K$_{2}$PbO$_{3}$ (potassium lead oxide) (Pnma) by DFT (r2SCAN) => mean phonon frequency (K) 130 cm-1, mean phonon frequency (Pb) 125 cm-1, mean phonon frequency (O) 336 cm-1
NaSe (sodium selenide) (C2/m), with the lattice vectors of NaS by B1WC => calculated smallest direct gap 1.800 eV
Cd$_{2}$HgMgS$_{4}$ (cadmium mercury magnesium sulfide) (Pmm2) by DFT (PBEsol) (remark: doubtful) => hole mass (harmonic mean over directions) 0.318 m_e
WMoTe$_{2}$Se$_{2}$ (P-6m2), $\mathrm{N_{Te}}$, at the chemical potential limit most favorable to the defect by r²SCAN+rVV10 with HSE06 band edges => formation energy with Fermi level in mid gap 1.28 eV
AgMnPdO$_{4}$ (silver manganese palladium oxide) (Imma) by r²SCAN+U => energy above hull 63 meV/atom, density 6.52 g/cm³
Ag$_{3}$AuTeSe (R3), ε$_{biax}$ = +1.6% in the (0001) plane, all other strains zero by DFT (PBEsol) => energy relative to the unstrained cell 3.873 meV/atom, mean in-plane stress, positive in tension 1.613 GPa
RhCuSi (P4/nmm) by DFT (r2SCAN) => formation energy -0.5 eV per atom
a-In$_{2}$O$_{3}$-GeO$_{2}$-SnO$_{2}$-ZnO (molar ratio 44.9:26.1:18.8:10.1) by r²SCAN+rVV10 (remark: a learned potential made the glass; this method failed its lab check; its conductivities tend to be low) => Allen-Feldman thermal conductivity (600 K) 0.826 W/(m K)
Ba2Cu2ThS5 (C2/m), (001) surface, ending in Cu over BaS, from the bulk band edges by hybrid DFT (HSE06) => surface electron affinity 2.8 eV
intermetallic TiZn (101) (P4/mmm), 4.5 Å thick film by DFT (r2SCAN) => work function 4.3 eV
BaPt(SO4)2 (C2/m), electrons by r²SCAN + SOC => Seebeck coefficient at 600 K (doping 1e+18 per cm³) -762 μV/K, Seebeck coefficient at 600 K (doping 1e+19 per cm³) -563 μV/K, Seebeck coefficient at 600 K (doping 1e+20 per cm³) -364 μV/K, Seebeck coefficient at 600 K (doping 1e+21 per cm³) -157 μV/K
K3LiSiO4 (P21/c) by r²SCAN + SOC => valence spin splitting 0.00 meV, valence spin splitting coefficient α 0.00 eV Å, conduction spin splitting 0.00 meV, conduction spin splitting coefficient α 0.00 eV Å
CaMgAsCl (R-3m) by SCAN+rVV10 => volume 24 Å³ per atom
Sr$_{3}$B$_{2}$S$_{6}$ (C2/c), mobile electrons by r²SCAN + SOC => highest power factor over relaxation time (300 K) 12 ×10¹⁰ W/(m K² s), highest power factor over relaxation time (600 K) 19 ×10¹⁰ W/(m K² s), highest power factor over relaxation time (900 K) 23 ×10¹⁰ W/(m K² s)
Ba$_{8}$Te$_{4}$Se$_{3}$S (R-3m) by r²SCAN+rVV10 => bulk modulus 37 GPa
Li2Zn2W2O9 (P-3c1) by r²SCAN+rVV10 => shear modulus 47 GPa, Young's modulus 123 GPa
SrScCu2 (P4/mmm) by DFT (r2SCAN) => electrons per atom (filled shells, Sc 3d) 2.0, band centre from the Fermi level (filled shells, Sc 3d) -1.79 eV, electrons per atom (filled shells, Cu 3d) 9.8, band centre from the Fermi level (filled shells, Cu 3d) -3.14 eV
MoSeTe (P6$_{3}$mc), 2D sheet, thickness of 2 layers by hybrid DFT (HSE06) => calculated band gap 1.1 eV
Sr3CdIn2 (P4/mmm) by DFT (PBEsol) => lowest optical phonon at the zone centre (negative if imaginary) 57.85 cm⁻¹
LaNi4As3 (P4/mmm) by DFT (r2SCAN) => quadrupole coupling size (Ni) 6.19 MHz, highest NQR line (Ni) 3.12 MHz
Sc$_{2}$ZnS (scandium zinc sulfide) (Cmcm) by linear response in r²SCAN => electron-phonon coupling λ 0.48
ZnMoO2 (R-3m) by hybrid DFT (HSE06) => formation energy -1.2 eV per atom
Ag2 Si2 Sm1 (I4/mmm) by DFT (r2SCAN) => plasma energy 4.4 eV, root mean square Fermi speed 0.85 ×10⁶ m/s, states of both spins at Fermi level 0.19 per eV per atom, electron phonon coupling lambda 0.20, transport electron phonon coupling 0.21, phonon energy below which half of the transport coupling lies 14 meV
Sn$_{5}$Se$_{7}$ (tin selenide) (C2/m) by r²SCAN+rVV10 => shear modulus 18 GPa, Young's modulus 47 GPa
Cu$_{2}$FeInTe$_{4}$ (copper iron indium telluride) (I-4) by DFT (r2SCAN) => Curie Weiss temperature -474 K
intermetallic ZrPd$_{4}$Zn$_{3}$ (R-3m) by DFT (r2SCAN) (remark: metallic, and in good metals electrons carry most of the heat) => bulk over shear modulus 6.91, longitudinal sound speed 4.34 km/s, transverse sound speed 1.51 km/s, mean sound speed 1.72 km/s, Debye temperature 207 K, minimum lattice thermal conductivity 0.67 W/(m K)
TaIn2F8 (C2/m) by r²SCAN+rVV10 => volume 16 Å³ per atom
Al1 Cu2 Mn1 Se4 (I4̄) by DFT (r2SCAN) => states at the Fermi level 0.40 per eV per atom
SrPd8Cu4 (I4/mmm) by DFT (r2SCAN) => interband ε2 (0.5 eV) 66, interband ε2 (0.75 eV) 46, interband ε2 (1 eV) 33, interband ε2 (1.25 eV) 27, interband ε2 (1.5 eV) 23, interband ε2 (2 eV) 19
intermetallic Hf$_{2}$ZrCu$_{6}$ (P6/mmm), neutral $\mathrm{V_{Hf}}$, in the hafnium-rich limit by DFT (r2SCAN) => formation energy 2.8 eV
intermetallic LaYRu$_{4}$ (R3m) by DFT (r2SCAN) => resistivity times mean free path along worst axis 22.6 ×10⁻¹⁶ Ω m²
Co3NiB4 (Cm) by MACE-MPA-0 (machine-learned potential) => bulk modulus 254 GPa